| Compound | Symmetry | Method | Remark | r2SCAN dissociative adsorption energy of NH₃ (adjacent fragments) [eV] |
|---|---|---|---|---|
| monoclinic HfNb₄C₃NH (103) | Cm | r2SCAN | on the second side of (103), N next to Hf, H to C | -0.83 |